First-principles data

[r2SCAN meta-GGA] Y3Co7B2 (R-3m): electric field gradient Vzz at B = -0.36 ×10²¹ V/m², EFG asymmetry parameter η at the B site = 0.00, abs(CQ) for B = 0.355 MHz, highest ν_NQR(B) = 0.177 MHz
[r2SCAN meta-GGA] Mg2Rh2Zn3 (C2/m): electric field gradient Vzz at Mg = 0.34 ×10²¹ V/m², EFG asymmetry parameter η at the Mg site = 0.31, abs(CQ) for Mg = 1.64 MHz, highest ν_NQR(Mg) = 0.484 MHz, electric field gradient Vzz at Rh = -1.33 ×10²¹ V/m², EFG asymmetry parameter η at the Rh site = 0.10